DFT results

## YTiO3 (R3c)
MS1 results
cell volume (hexagonal axes, 30 atoms): 364.4 Å³

## AlGaSb2O8 (Cm)
r2SCAN meta-GGA results
unit cell volume: 290.4 Å³
number of formula units Z: 2

## Ga4AsP3 (I-42m)
B3PW91 results
cell volume: 336.8 Å³
number of formula units Z: 2
volume per atom: 21.05 Å³

## RuCuAl2 (P4/mmm)
GGA-PBE results
unit cell volume: 53.92 Å³
number of formula units Z: 1
volume per atom: 13.48 Å³

## Y3AuAl3Ge2 (P-62m)
HSE06 hybrid DFT results
cell volume V (Z = 1): 182.3 Å³

## cubic BaZrO3 (Pm-3m)
GGA-PBEsol results
cell volume V: 73.18 Å³
number of formula units Z: 1
volume per atom: 14.64 Å³

## Mg2GeO4 (magnesium orthogermanate) (Imma)
r²SCAN+rVV10 results
cell volume V (Z = 8): 569.5 Å³

## CsCuSe (P63/mmc)
optB86b-vdW results
unit cell volume: 168.5 Å³
number of atoms in the cell: 6

## Mg5Ir2Pt (P4/nmm)
r2SCAN meta-GGA results
unit cell volume (16 atoms): 261.6 Å³
volume per atom: 16.35 Å³

## CaPbO3 (calcium metaplumbate) (C2/m)
GGA-PBEsol results
cell volume V: 303.8 Å³
number of atoms in the cell: 20
volume per atom: 15.19 Å³

## Sn2Ge2AsS2Cl (Pm)
DFT-LDA results
unit-cell volume (Z = 1): 177.6 Å³

## AuIn (Pnma)
r2SCAN meta-GGA results
unit cell volume: 170.1 Å³
number of atoms in the cell: 8
volume per atom: 21.26 Å³

## CaZn4O5 (I4/mmm)
r2SCAN meta-GGA results
unit-cell volume: 211.9 Å³
number of atoms in the cell: 20

## Na2Mg2O3 (P21/c)
r2SCAN meta-GGA results
unit cell volume (14 atoms): 179.9 Å³

## rock-salt lithium chloride
r2SCAN meta-GGA results
volume of the unit cell: 134.0 Å³
number of atoms in the cell: 8

## Rb2GeClBr3 (Immm)
vdW-DF2 results
unit cell volume: 528.1 Å³
number of atoms in the cell: 14

## K4BiIn3O8 (R-3m)
r2SCAN meta-GGA results
cell volume (hexagonal axes): 731.5 Å³
number of formula units Z: 3

## CaMg8Al4 (I4/mmm)
r2SCAN meta-GGA results
unit-cell volume: 559.0 Å³
number of atoms in the cell: 26
volume per atom: 21.50 Å³

## Lu4Te3S3O (C2)
GGA-PBEsol results
conventional cell volume: 520.7 Å³
number of atoms in the cell: 22

## sphalerite (zinc(II) sulfide)
GGA-PBE results
cell volume (8 atoms): 161.4 Å³

## HfZr3S8 (Amm2)
r2SCAN meta-GGA results
volume of the conventional unit cell: 496.2 Å³
number of atoms in the cell: 24
volume per atom: 20.67 Å³

## TiZrN2 (P-6m2)
GGA-PBEsol results
volume of the conventional unit cell (4 atoms): 42.28 Å³
volume per atom: 10.57 Å³

## NiAu2Zn (P4/mmm)
PET-OMAD-S (machine-learned potential) results
conventional cell volume: 57.22 Å³
number of atoms in the cell: 4

## YAu2Bi (Fm-3m)
r2SCAN meta-GGA results
volume of the conventional unit cell: 366.6 Å³
number of atoms in the cell: 16
volume per atom: 22.91 Å³

## Al2TeSe4 (I4/m)
GGA-PBEsol results
unit cell volume (14 atoms): 351.2 Å³

## Zr6N5 (P4/mmm)
r2SCAN meta-GGA results
unit cell volume (22 atoms): 289.5 Å³

## Sr3Co2Ni4P6 (Immm)
r2SCAN meta-GGA results
unit cell volume: 501.9 Å³
number of formula units Z: 2
volume per atom: 16.73 Å³

## NbCu7 (Fm-3m)
GGA-PBEsol results
unit cell volume (Z = 4): 395.9 Å³
volume per atom: 12.37 Å³

## vacancy-ordered double perovskite rubidium hexachlorotitanate(IV) (Fm-3m)
GGA-PBE results
unit cell volume (36 atoms): 1048 Å³

## Mo2SnS2Se4 (P3m1)
DFT-LDA results
volume of the conventional unit cell (Z = 1): 186.2 Å³

## YWN3 (C2/m)
MACE-MPA-0 (machine-learned potential) results
remark: doubtful: it relaxed to a cell whose proportions differ from the given one's by over 8%
cell volume V (Z = 4): 298.2 Å³

## NaNiVO4 (Imma)
r2SCAN meta-GGA results
cell volume: 298.5 Å³
number of atoms in the cell: 28